Simulation summary

LaIrGe in P63/mmc, Ir-193 Mossbauer data | r2SCAN | Ir Mössbauer shift δ (w.r.t. Ir metal) 0.91 mm/s